Calculated properties

[DFT-r2SCAN] orthorhombic PrVO3: density = 6.67 g cm⁻³, signed distance to the hull of all other phases (positive above) = -104 meV atom⁻¹; vs measured: density = 6.759 g/cm³ (perovskite, from unit-cell volume)
[DFT-r2SCAN] Ca11GaP9 in Iba2, #45: VB1–VB2 splitting = 0.07 eV
[DFT-r2SCAN] YPdGa2 in Cmcm: E_form = -0.86 eV per atom
[DFT-r2SCAN] SrCo3Si7 in R-3c, #167: magnitude of e²qQ/h at the Co site = 56.9 MHz, highest NQR transition frequency for Co = 12.0 MHz
[r²SCAN with the coupling to phonons] Pd3Se8 in R-3, #148: electronic heat capacity coefficient calculated with r2SCAN, after any correction for spin-orbit interaction = 23.57 mJ/(mol K²)
[DFT-r2SCAN] VRu2Ir in P1: average interband dielectric loss factor ε″ over the 800–2500 nm band = 76
[r²SCAN+rVV10] chromium(110) in contact with calcium molybdate (112) (scheelite type) (remark: this method failed a lab check: a work of adhesion's change between two substrates): interfacial cleavage energy = 1.78 J/m2, work of adhesion (limited to the metal's work of cohesion) = 1.78 J/m2, Young–Dupré contact angle = 116 deg
[DFT-r2SCAN] Hf6InSn in P4/mmm, #123: volume = 21.5 Å^3/atom
[r²SCAN+rVV10] cubic ruthenium monosilicide (100) on top of tetragonal Ca4As2O(001): work of separation (WoS) = 2.32 J/m2, minimum distance across the interface d_min = 2.48 Å, interfacial dipole energy = 1.41 eV
[DFT-PBEsol] ZrRhP in F-43m: lowest ω_opt(Γ) (< 0 if imaginary) = 238.7 cm-1, average ε_∞ = 15.92, mean κ_lat (T = 300 K) = 19.29 W/(m·K), isotropic average of the lattice thermal conductivity tensor at 300 K in the absence of isotopic disorder = 19.78 W/(m·K), directionally averaged long-wavelength refractive index = 3.990, Δn (n_e − n_o) = 0.000
[DFT-r2SCAN] V2NiRh in I4/mmm, #139: CIE 1976 lightness = 85, CIELAB red-green coordinate a* = 1, b* value = 4, CIELAB chroma = 4
[r²SCAN+U] Ni2PdF8 in C2/m, #12: 3d orbital population per Ni atom (occupied states) = 8.1, centroid of the occupied Ni 3d PDOS (E_VBM = 0) = -1.85 eV, 4d orbital population per Pd atom (occupied states) = 7.6, centroid of the occupied Pd 4d PDOS (E_VBM = 0) = -3.48 eV, 2p orbital population per F atom (occupied states) = 5.6, centroid of the occupied F 2p PDOS (E_VBM = 0) = -2.95 eV